First-principles data

Calculations on LaYO3 (C2/m) with PET-MAD-S 1.6 (machine-learned potential) yield a conventional cell volume (Z = 4) of 300.0 Å³ and a volume per atom of 15.00 Å³. Calculations on α-GeSe (Pnma) with r²SCAN+rVV10 yield a cell volume V of 189.6 Å³ and a number of atoms in the cell of 8. Calculations on Ba₃AlO₄F (I4/mcm) with HSE06 yield a cell volume of 599.9 Å³ and a number of atoms in the cell of 36. With r2SCAN, we obtain for ScPbIO₆ (P312) a unit cell volume of 132.0 Å³ and a number of atoms in the cell of 9. With r²SCAN+rVV10, we obtain for intermetallic TiPd (P4/mmm) a volume of the unit cell (2 atoms) of 30.54 Å³. Calculations on Ge₃N₄ (I-43d) with PBEsol yield a conventional cell volume (Z = 4) of 316.2 Å³. With PBEsol, we obtain for GeO₂ (Ima2) a unit cell volume (24 atoms) of 460.7 Å³. With r²SCAN+D3(BJ), we obtain for the iron platinum selenide FePtSe (P-3m1) a cell volume of 107.1 Å³, a number of formula units Z of 2 and a volume per atom of 17.85 Å³. With r²SCAN+rVV10, we obtain for BeSb2 (P42/ncm) a unit cell volume (Z = 4) of 324.6 Å³ and a volume per atom of 27.05 Å³. Calculations on Li2FeGaO4 (Pmn21) with r2SCAN yield a volume of the conventional unit cell of 173.0 Å³ and a number of formula units Z of 2. With PBEsol, we obtain for the hafnium rhodium boride HfRh₃B (Pm-3m) a unit-cell volume (Z = 1) of 67.80 Å³. Calculations on the lanthanum iron scandium oxide La₂FeScO₆ (P4/mmm) with PBEsol yield a cell volume of 119.7 Å³, a number of formula units Z of 1 and a volume per atom of 11.97 Å³. With PBEsol, we obtain for the silver zinc lead selenide Ag₂ZnPbSe₄ (I-4) a cell volume V of 421.7 Å³ and a number of atoms in the cell of 16. Calculations on Cs2Tl3Br5 (C2/m) with r²SCAN+rVV10 yield a unit cell volume (20 atoms) of 805.0 Å³ and a volume per atom of 40.25 Å³. Calculations on Tl₂Ra₂Cu₂HgO₈ (I4mm) with r2SCAN yield a volume of the unit cell (Z = 2) of 452.7 Å³. Calculations on monoclinic GaAlO₃ (C2/m) with r²SCAN+rVV10 yield a unit cell volume of 195.4 Å³, a number of atoms in the cell of 20 and a volume per atom of 9.770 Å³.